Calculated properties

At the DFT-r2SCAN level, tetragonal Mn3FeAl4 intermetallic (P4/mmm, #123) shows a volume of 13.6 Å³ per atom.

According to PBE0, rhombohedral ordered In0.2Ga0.8Sb (R3m, #160) has a volume of 30.0 Å³ per atom.

At the mBEEF level, MoPdS4 (P21/c) shows a volume of 16.7 Å³ per atom.

According to EAM (force field), cubic Ag3Cu intermetallic (Pm-3m, #221) has a volume of 16.0 Å³ per atom.

According to DFT-PBEsol, tetragonal Ta5Nb2 intermetallic (I4/mmm, #139) (-3% isotropic strain within the (001) plane) has a volume of 17.1 Å³ per atom.

At the r2SCAN+rVV10 level, tetragonal EuCa3Sb2O (I4mm, #107) shows a volume of 25.9 Å³ per atom.

At the DFT-r2SCAN level, Ti2InGa (P4/mmm) shows a volume of 17.2 Å³ per atom.

At the DFT-r2SCAN level, orthorhombic NbWMoSi6 (niobium tungsten molybdenum silicide) (Fmm2, #42) shows a volume of 13.8 Å³ per atom.

At the DFT-r2SCAN level, orthorhombic Na2PtS2 (sodium platinum sulfide) (Cmc2_1, #36) shows a volume of 20.0 Å³ per atom.

At the DFT-r2SCAN level, trigonal Al2Mg2Se3S2 (P-3m1, #164) shows a volume of 22.5 Å³ per atom.

At the r2SCAN+rVV10 level, Ba6InN (C2/m) shows a volume of 42.2 Å³ per atom.

According to DFT-PBEsol, orthorhombic CaIrCoSi2 (calcium iridium cobalt silicide) (F222, #22) (ordered, space group I-4m2) has a volume of 15.6 Å³ per atom.

At the DFT-r2SCAN level, Zr4CuSi (P4/mcc) shows a volume of 19.3 Å³ per atom.

At the r2SCAN+rVV10 level, monoclinic Zn2Nb2Se5 (zinc niobium selenide) (P2_1/c, #14) shows a volume of 21.6 Å³ per atom.

According to DFT-r2SCAN, KBiMo2O8 (P-3m1) has a volume of 19.4 Å³ per atom.

According to DFT-r2SCAN, Gd3CuGeS7 (P63) has a volume of 20.9 Å³ per atom.

At the r2SCAN+rVV10 level, hexagonal K5AgP2 (potassium silver phosphide) (P6_3/mmc, #194) shows a volume of 32.0 Å³ per atom.

According to DFT-r2SCAN, monoclinic AcNF (C2/m, #12) has a volume of 16.8 Å³ per atom.

According to DFT-PBEsol, CaLaIr2Sn2 (P4mm) has a volume of 23.3 Å³ per atom.

According to HISS, Ti6IrBi (Pm-3) (+0.5% biaxial strain in the (001) plane) has a volume of 16.8 Å³ per atom.

At the DFT-HSE06 level, rhombohedral ordered Ta1.25Nb0.75O3 (R3, #146) shows a volume of 13.6 Å³ per atom.

At the DFT-PBEsol level, tetragonal BeMg2ZnS4 (beryllium magnesium zinc sulfide) (P-42m, #111) shows a volume of 19.4 Å³ per atom.

At the PET-OMat-S (machine-learned potential) level, tetragonal Ca2MgPt4Ge3 (calcium magnesium platinum germanide) (P-4m2, #115) (-2% isotropic strain within the (110) plane) shows a volume of 19.3 Å³ per atom.

At the DFT-PBEsol level, orthorhombic NbGe (niobium germanide) (Immm, #71) (+0.75% [100] uniaxial strain) shows a volume of 17.3 Å³ per atom.

At the AM05 level, tetragonal TaNbAgNi intermetallic (P4mm, #99) shows a volume of 15.6 Å³ per atom.

According to GFN1-xTB (tight binding), trigonal SnNb3S7Se (P3m1, #156) (remark: doubtful: it relaxed to a cell whose proportions differ from the given one's by over 8%) has a volume of 16.6 Å³ per atom.

At the r2SCAN+rVV10 level, monoclinic Cu2Hg2SnSe5 (copper mercury tin selenide) (C2, #5) shows a volume of 25.1 Å³ per atom.

According to DFT-PBEsol, orthorhombic Au3Pd2 intermetallic (Immm, #71) has a volume of 16.0 Å³ per atom.

At the DFT-r2SCAN level, tetragonal CaNiGe3 (calcium nickel germanide) (I4mm, #107) shows a volume of 18.1 Å³ per atom.

At the DFT-r2SCAN level, monoclinic YMgAg6 intermetallic (C2/m, #12) shows a volume of 18.8 Å³ per atom.

According to DFT-r2SCAN, monoclinic GaInZn2MgO6 (Pm, #6) (+0.5% isotropic strain within the (001) plane) has a volume of 12.0 Å³ per atom.

At the r2SCAN+rVV10 level, tetragonal ordered CdSe0.5S0.5 (I-42d, #122) shows a volume of 26.6 Å³ per atom.